Simulation summary

ordered La3AsSb0.5P0.5Bi (C2/m, no. 12) by MACE-MPA-0 (machine-learned potential) → formation energy -1.33 eV per atom